Computed values

Formula & Symmetry & Case & Functional & Remark & Result & experimental value \\
\hline
ZnB2O4 & C2/c & (100) surface, ending in B over 2 O & r2SCAN & - & outward displacement of the outermost B atoms relative to the slab centre -0.34 angstrom & - \\
CrPt5 & P4/mmm & - & PBEsol & - & atomic volume 14.4 Å3/atom & - \\
MgRh2PtB & P4/mmm & - & r2SCAN & - & unscreened free-carrier plasma energy ħω_p 3.98 eV; lowest unscreened intraband plasma energy over electric-field directions 3.56 eV; lowest plasmon energy 15.86 eV; negative of the ratio of the real to the imaginary part of the permittivity at 633 nm 0.02; solar absorptance at zero transmittance 42 %; luminous transmittance of a 10 nm thick film 16 % & - \\
Sr2AgUS5 & Cmc21 & - & r2SCAN+rVV10 & - & Ag–S nearest-neighbor distance 2.44 angstrom; U–S nearest-neighbor distance 2.52 angstrom; Sr–S nearest-neighbor distance 2.90 angstrom & - \\
SrLa3Mn3CrO12 & R3 & at 600 K & r2SCAN+U & - & frequency below which phonons contribute 50% of κL in 100 nm grains 106 cm⁻¹; frequency below which phonons contribute 90% of κL in 100 nm grains 443 cm⁻¹ & - \\
a-Fe0.71B0.22C0.07 & - & - & r2SCAN & a learned potential made the glass & dens. 7.17 g/cm³ & - \\
SrCo6O11 & P63/mmc & - & r2SCAN+U & - & calculated minimum direct energy gap 0.90 eV & - \\
Ba2LaSbO6 & C2/m & 121Sb Mössbauer spectrum & r2SCAN & - & isomeric shift of Sb referred to InSb 8.02 mm/s; e²qQ for Sb 0.12 mm/s; EFG Vzz (Sb) -0.28 ×10²¹ V/m²; EFG asymmetry parameter η at the Sb site 0.73 & - \\
glaserite-type tripotassium sodium diselenate & P-3m1 & - & r2SCAN & - & Frohlich constant for electrons 5.44; electron polaron binding energy Ep 165 meV; electron-polaron mass m_pol 2.9 m0; averaged LO-phonon energy ELO 28 meV & - \\
AgGaSiSe4 & I-4 & - & r2SCAN+rVV10 & - & mean Bader atomic volume of silver 22.4 Å3; mean Bader atomic volume of gallium 14.6 Å3; mean Bader atomic volume of silicon 8.8 Å3; mean Bader atomic volume of selenium 32.1 Å3 & - \\
Rb2AmP4O12 & I-4 & - & r2SCAN & - & conduction-band effective mass 0.50 m0 & - \\
Ba2GaNbO6 & Fm-3m & -1.5% biaxial strain in the (111) plane & r2SCAN & - & static dielectric constant ε0 28.0 & - \\
Y3Rh4Zn & P4/mmm & - & r2SCAN & - & Y 4d electron count per atom (filled states) 2.0; occupied Y 4d band center relative to the Fermi level -2.49 eV; Rh 4d electron count per atom (filled states) 8.5; occupied Rh 4d band center relative to the Fermi level -2.34 eV; Zn 3d electron count per atom (filled states) 10; occupied Zn 3d band center relative to the Fermi level -7.05 eV & - \\
K2NaFeF6 & Fm-3m & - & r2SCAN+U & has imaginary modes & most negative phonon frequency -38 cm⁻¹; largest phonon frequency in the Brillouin zone 564 cm⁻¹; highest zone-center longitudinal optical phonon frequency 564 cm⁻¹ & - \\
AgZn2AlS4 & I-42m & holes in the valence band & HSE06 + spin-orbit coupling & - & S at carrier concentration 1e+18 cm⁻³ and T = 600 K 777 μV K⁻¹; S at carrier concentration 1e+19 cm⁻³ and T = 600 K 579 μV K⁻¹; S at carrier concentration 1e+20 cm⁻³ and T = 600 K 384 μV K⁻¹; S at carrier concentration 1e+21 cm⁻³ and T = 600 K 201 μV K⁻¹ & - \\
rhombohedral Ni3Se2(01-12)/orthorhombic Sc2Te3(001) stack & - & - & r2SCAN+rVV10 & - & minimum distance across the interface d_min 2.60 angstrom; interfacial dipole shift 0.172 eV & - \\
Pr2Co2I & P63/mmc & (0001)-oriented surface, terminated by half a layer of I over Pr & r2SCAN+rVV10 & - & work function φ 3.71 eV & - \\
crystalline Ti3NbC4 in contact with a-ZrO2 & - & - & r2SCAN with HSE06 band edges & a learned potential made the glass; doubtful & p-type Schottky barrier 3.589 eV & - \\
magnesium selenide (MgSe) & P63/m & - & r2SCAN+rVV10 & - & formation energy from the elements -1.35 eV per atom & MgSe (phase not stated): formation enthalpy -65.2 kcal/mol, or -1.41 eV/atom (298 K) \\
PrNi4Cd & F-43m & - & r2SCAN & - & NN Ni–Ni separation 2.47 angstrom; Ni–Cd nearest-neighbor distance 2.94 angstrom; Pr–Ni nearest-neighbor distance 2.94 angstrom & - \\
Sc3Al & Immm & - & r2SCAN & - & imaginary part of the dielectric constant due to interband transitions at 0.5 eV 45; imaginary part of the dielectric constant due to interband transitions at 0.75 eV 35; imaginary part of the dielectric constant due to interband transitions at 1 eV 30; imaginary part of the dielectric constant due to interband transitions at 1.25 eV 22; imaginary part of the dielectric constant due to interband transitions at 1.5 eV 20; imaginary part of the dielectric constant due to interband transitions at 2 eV 21 & - \\
C14H8S2 & P21/c & - & GW (G0W0@PBEsol) & - & calculated direct band gap 4.324 eV & - \\
Pd2CuZn3Al3 & P-62m & - & r2SCAN & - & free-carrier plasma frequency 6.00 eV; square root of the mean-square Fermi velocity 8.79 ×10⁵ m/s; ρλ 14.0 ×10⁻¹⁶ Ω m²; ωp,min 4.89 eV; maximum plasma frequency 6.49 eV; resistivity scaling figure of merit ρλ for the best axis 12.9 ×10⁻¹⁶ Ω m² & - \\
HfTaTe4 & P2/m & - & r2SCAN+rVV10 & - & reflectivity (450 nm) 27 %; reflectivity (550 nm) 25 %; reflectivity (633 nm) 35 %; reflectivity (650 nm) 38 % & - \\